DFT results

## SrFe₂OS₂ [Pmmn]
r2SCAN meta-GGA results
volume of the conventional unit cell: 224.6 Å³
number of atoms in the cell: 12

## Zr₄Nb₄AlGa₃ [Amm2]
HSE12s results
unit cell volume: 454.7 Å³
number of formula units Z: 2
volume per atom: 18.94 Å³

## LaYNb [P4/nmm]
r2SCAN meta-GGA results
unit cell volume: 174.4 Å³
number of formula units Z: 2

## WNi₆Rh₂ [C2/m]
r2SCAN meta-GGA results
volume of the unit cell: 213.7 Å³
number of atoms in the cell: 18

## perovskite YGaO₃ [Pnma]
r2SCAN meta-GGA results
conventional cell volume (20 atoms): 219.6 Å³

## TiSTe [R3̄m]
r²SCAN+D3(BJ) results
unit cell volume (hexagonal axes, Z = 6): 422.6 Å³

## cinnabar (HgS) [P3₂21]
r²SCAN+D3(BJ) results
unit cell volume (6 atoms): 144.9 Å³
volume per atom: 24.15 Å³

## MnFe₁₄Ge [Cmmm]
r2SCAN meta-GGA results
conventional cell volume: 381.1 Å³
number of atoms in the cell: 32